{"compound": "Ni5 Pu1", "space_group": "No. 191", "method": "r2SCAN", "DOS at the Fermi level [per eV per atom]": 0.92}